Computed values

ordered Sn0.5Ge0.5InP2 in Fmm2, orthorhombic, neutral missing germanium atom (v_{Ge}), pure-element reservoirs, 32-atom supercell
functional: SOGGA
remark: doubtful: it includes the strain energy of another functional's geometry
formation energy: 1.18 eV

LaAuZnAs2 in P3m1, trigonal, neutral missing zinc atom (v_{Zn}), pure-element reservoirs, 45-atom supercell
functional: HSE06
remark: doubtful: it includes the strain energy of another functional's geometry
formation energy: 1.25 eV

Zr2Ir2NiCuAl2 in P-4m2, tetragonal, neutral iridium-on-aluminum antisite defect (Ir_{Al}), pure-element reservoirs, 32-atom supercell
functional: r2SCAN+rVV10
remark: doubtful: it includes the strain energy of another functional's geometry
formation energy: 1.52 eV

Ti4VAl2C3 in R3m, neutral C vacancy (site 2 of 3), 40-atom cell, from the pure elements
functional: SevenNet-0 (machine-learned potential)
formation energy: 2.02 eV

ordered Y3Sc0.5Ga0.5N4 in R-3m, rhombohedral, neutral hydrogen interstitial defect (H_{i}), pure-element reservoirs, 48-atom supercell
functional: vdW-DF2
remark: doubtful: it includes the strain energy of another functional's geometry
formation energy: 0.79 eV

ordered In0.25Ga1.75O3 in P-1, triclinic, neutral missing oxygen atom (v_{O}), O-rich
functional: r²SCAN
formation energy: 4.34 eV

Ta5Ge3 in I4/mcm, tetragonal, neutral missing tantalum atom (v_{Ta}), 4b site (0, 0.5, 0.25), under Ta-rich conditions
functional: r²SCAN
formation energy: 2.10 eV